Computed values

* Ce2GdTh5 (I4mm): r²SCAN unit-cell volume (16 atoms) 506.4 Å³
* YPd6Sn (Fm-3m): GGA-PBEsol volume of the unit cell (Z = 4) 516.5 Å³
* CaPdCu (Imma): HSE unit cell volume (12 atoms) 219.4 Å³, volume per atom 18.29 Å³
* Cu3MgS4 (P-4m2): r²SCAN+rVV10 volume of the conventional unit cell (8 atoms) 146.5 Å³
* Sc3Co2Si3 (Cmcm): r²SCAN unit cell volume (32 atoms) 497.9 Å³
* SrCaLa2Pt (P4/mmm): HSE unit cell volume 198.0 Å³, number of atoms in the cell 5
* Ba2InO4 (I4/mmm): r²SCAN+rVV10 unit cell volume 234.2 Å³, number of atoms in the cell 14, volume per atom 16.73 Å³
* NaSbF6 (Fm-3m): GGA-PBEsol volume of the unit cell (Z = 4) 598.5 Å³
* V2MoMn (Fm-3m): PET-OMat-S (machine-learned potential) unit cell volume 211.4 Å³, number of formula units Z 4
* Ca2Cu5Al2 (P4/mmm): GGA-PBEsol volume of the conventional unit cell 153.0 Å³, number of formula units Z 1, volume per atom 17.00 Å³
* CdI2-type HfSe2: optB88-vdW unit cell volume (3 atoms) 76.08 Å³
* Mg2Si2AsP3 (C2): GGA-PBEsol unit-cell volume 341.3 Å³, number of formula units Z 2, volume per atom 21.33 Å³
* C11b Zr2Pd: LDA (remark: doubtful: the cell isn't fully relaxed) unit cell volume (6 atoms) 113.0 Å³
* SrCuSn2Ge (I4mm): PET-OMat-S (machine-learned potential) unit cell volume 245.2 Å³, number of formula units Z 2
* 6H-perovskite Ba3CuRu2O9 (Cmcm): r²SCAN cell volume V 819.6 Å³, number of atoms in the cell 60
* Sc3GaAl4O12 (R3): GGA-PBEsol unit cell volume (hexagonal axes, Z = 3) 577.3 Å³, volume per atom 9.621 Å³
* HfNbCN (P4/mmm): PET-MAD-S 1.6 (machine-learned potential) conventional cell volume 45.93 Å³, number of formula units Z 1, volume per atom 11.48 Å³
* LuCuCd2Se4 (P3m1): r²SCAN+rVV10 volume of the unit cell (8 atoms) 201.0 Å³
* Pb4SnS4Se (R-3m): PBE0 cell volume V (hexagonal axes) 803.6 Å³, number of atoms in the cell 30, volume per atom 26.79 Å³
* HgZn3S3Se (P3m1): GGA-PBE cell volume V 180.2 Å³, number of formula units Z 1
* Pb2RuSnO6 (C2/m): GGA-PBEsol unit-cell volume (20 atoms) 257.9 Å³, volume per atom 12.90 Å³
* VAu5BeSb3 (C2/m): r²SCAN+rVV10 cell volume V (160 atoms) 3136 Å³
* VSn (I4/mmm): HSE volume of the conventional unit cell 149.5 Å³, number of formula units Z 4
* TlCr5Se8 (C2/m): r²SCAN+rVV10 conventional cell volume 595.8 Å³, number of atoms in the cell 28, volume per atom 21.28 Å³